DFT results

Within hybrid DFT (HSE06), Ba3Cl2Er2O5 (space group #139) (remark: 4f levels left out) is found to have a calculated smallest valence-to-conduction band separation at the same k-point of 5.22 eV.

cubic Na2S was studied in hybrid DFT (HSE06), where its calculated smallest valence-to-conduction band separation at the same k-point equals 3.53 eV and its calculated band gap with SOC equals 3.51 eV.

Within hybrid DFT (HSE06), Ba2CeTcO6 (space group Fm-3m) is found to have a calculated smallest valence-to-conduction band separation at the same k-point of 2.50 eV.

Within hybrid DFT (HSE06), ClFrO4 (space group #137) is found to have a calculated smallest valence-to-conduction band separation at the same k-point of 7.30 eV, a calculated band gap with SOC of 7.29 eV and a calculated SOC-corrected minimum direct gap of 7.31 eV.

Within hybrid DFT (HSE06), BiGa2Al(BO3)4 (space group C2) is found to have a calculated smallest valence-to-conduction band separation at the same k-point of 5.57 eV, a calculated band gap with SOC of 4.37 eV and a calculated SOC-corrected minimum direct gap of 4.43 eV.

KS2Tm (space group #166) was studied in hybrid DFT (HSE06) (remark: 4f levels left out), where its calculated smallest valence-to-conduction band separation at the same k-point equals 4.14 eV and its calculated band gap with SOC equals 3.21 eV.

Na6P4W (space group #186) was studied in hybrid DFT (HSE06), where its calculated smallest valence-to-conduction band separation at the same k-point equals 1.91 eV.

Within hybrid DFT (HSE06), dolomite C2CaMgO6 (space group #148) is found to have a calculated smallest valence-to-conduction band separation at the same k-point of 7.68 eV and a calculated band gap with SOC of 7.21 eV.